Calculated properties

* cubic zinc sulfide (100) with a zirconium nitride (100) overlayer, fit 2: r²SCAN+rVV10 minimum distance across the interface d_min 2.00 Å, interfacial dipole shift -0.703 eV
* ZrNbMn2 (P4/mmm), (110) surface, 4.3 Å film: DFT (PBEsol) density of states within about 0.2 eV of the Fermi energy 1.272 states/eV per atom, spin polarization near EF -37.91 %, highest spin magnetic moment among all atomic sites 1.865 Bohr magnetons
* TiRuPtAl (I-4m2): r2SCAN meta-GGA shear modulus G 111 GPa, E-modulus 286 GPa, Poisson coefficient 0.29, D_calc 10.7 g/cm^3, bulk modulus (K) 223 GPa, universal elastic anisotropy index 0.33
* O4 Ru1 Zn1 (P2/c, #13), at 300 K: r2SCAN meta-GGA frequency below which phonons contribute 50% of κL 78 cm-1, frequency below which phonons contribute 90% of κL 251 cm-1
* CrPS3 (Pnma): r²SCAN+rVV10 electron effective mass along the b axis 0.16 mₑ, electron effective mass along the c axis 6.8 mₑ, electron effective mass along a 35 mₑ
* N1 O1 Zr6 (P-31c, #163): r2SCAN meta-GGA principal EFG component Vzz at the Zr site -6.69 ×10²¹ V/m², EFG asymmetry (Zr) 0.28, magnitude of the Zr quadrupole coupling constant 28.5 MHz, highest-frequency Zr NQR line 8.41 MHz, principal EFG component Vzz at the O site -0.16 ×10²¹ V/m², EFG asymmetry (O) 0.00
* As2 Ca1 Cr1 O7 (P2_1/c, #14): r²SCAN+U largest local spin moment inside an integration sphere 3.08 Bohr magnetons, E(best non-AM order) − E(best AM order) -3.5 meV per magnetic atom
* CsCa(N3)3·H2O (P-1, #2), mobile holes (h⁺): HSE06 + SOC (remark: The holes are so heavy that they may hop rather than move in bands, which the calculation assumes) maximum power factor divided by relaxation time at 300 K 5.3 ×10¹⁰ W/(m K² s)
* MgTi2C (R-3m): DFT (PBEsol) lowest ω_opt(Γ) (< 0 if imaginary) 118.8 cm-1
* Ge1 Os1 Re4 Tc4 (Amm2, #38): r2SCAN meta-GGA average volume per atom 14.4 Å³/atom
* Cu1 In5 Y1 (P4/mmm, #123), neutral native Y interstitial (Y_i), 28-atom cell, from the pure elements: r²SCAN+D3(BJ)-ATM defect formation enthalpy ΔHf -0.72 eV
* Ca2Cu4GeP3 (P-4m2): r2SCAN meta-GGA ρλ product along the least favorable axis 58.8 ×10⁻¹⁶ Ω m²